First-principles data

With GGA-PBE, we obtain for Na4Br3Cl [Pm-3m, no. 221] (remark: doubtful: it includes the strain energy of another functional's geometry) an E_mix (ref. NaCl and NaBr, both Fm-3m) of 8.360 meV per atom.